When GaCdLu (#186) is calculated with r2SCAN, the cell volume (6 atoms) is 127.4 Å³. We ran BEEF-vdW on RhSn (P63/mmc) and found that its unit cell volume is 79.72 Å³ and its number of atoms in the cell is 4. We ran HSE06 on Ni2YGe2 (#129) and found that its cell volume V is 157.2 Å³ and its number of atoms in the cell is 10. We ran r2SCAN on Ti6Mg22O27 (#166) and found that its unit-cell volume (hexagonal axes, Z = 3) is 1572 Å³ and its volume per atom is 9.530 Å³.